Calculated properties

Task: estimate the r2SCAN+rVV10 result for Ag2CuAlTe4 (I-4).
Answer: wavelength (dip in reflectance) 600 nm and reflectance (dip in reflectance) 4 %